Calculations on BiSbSe3 (P2_1/c, no. 14) with r2SCAN+D4 yield a unit-cell volume (20 atoms) of 574.4 Å³ and a volume per atom of 28.72 Å³.
With r2SCAN meta-GGA, we obtain for Nb3S4 (P6_3/m, no. 176) a unit-cell volume (Z = 2) of 272.9 Å³.
Calculations on 4H-germanium (P6_3/mmc, no. 194) with Tersoff (force field) yield a volume of the conventional unit cell (8 atoms) of 181.1 Å³ and a volume per atom of 22.63 Å³.
Calculations on HfNbCN (R3m) with DFT (PBEsol) yield a unit cell volume (hexagonal axes, Z = 3) of 135.0 Å³.
With r2SCAN meta-GGA, we obtain for K3Ag3Bi2 (R-3m) a unit cell volume (hexagonal axes) of 770.6 Å³ and a number of formula units Z of 3.
With r2SCAN meta-GGA, we obtain for Ga2Co3Ce (P-62m, no. 189) a cell volume (Z = 3) of 275.2 Å³.
With optB88-vdW, we obtain for NbSiAs (P4/nmm, no. 129) a unit cell volume (6 atoms) of 99.94 Å³.
Calculations on MnCoFe3Ni3 (P-4m2) with MEAM (force field) yield a volume of the conventional unit cell of 92.47 Å³, a number of atoms in the cell of 8 and a volume per atom of 11.56 Å³.